Compound, Space group, Method, Surface energy γ [J/m²]
BaTe2O6(1 3 0) surface, "Cmcm, orthorhombic", DFT-r2SCAN, 0.77